Computed values

Task: estimate the r2SCAN meta-GGA result for the (111) surface plane of BaPtGa [P2$_1$3] (Pt termination above 3 Ga and, on the other side, Ba termination above Ga).
Answer: mean surface excess energy per unit area 0.79 J m⁻² and isotropic part of the mean tensile surface stress 0.0 N/m

Task: estimate the GGA-PBEsol result for Si2C3 [C2/m].
Answer: calculated band-gap energy 0.64 eV

Task: estimate the r2SCAN meta-GGA result for Sc$_3$Zr$_2$ [C2/c].
Answer: ω$_p$ 2.16 eV, root mean square (RMS) electron velocity on the Fermi surface 1.74 ×10⁵ m/s, ρ·λ 20.6 ×10⁻¹⁶ Ω m², lowest Drude plasma frequency 2.00 eV, highest plasma frequency ω$_p$ in any direction 2.36 eV and electrical resistivity times electron mean free path (ρ·λ) for transport along the best axis 18.1 ×10⁻¹⁶ Ω m²

Task: estimate the r²SCAN with spin–orbit coupling result for electrons as charge carriers in BiF$_5$ [I4/m].
Answer: thermopower S with 1e+18 carriers/cm³ at 600 K -579 μV K⁻¹, thermopower S with 1e+19 carriers/cm³ at 600 K -382 μV K⁻¹, thermopower S with 1e+20 carriers/cm³ at 600 K -195 μV K⁻¹ and thermopower S with 1e+21 carriers/cm³ at 600 K -65 μV K⁻¹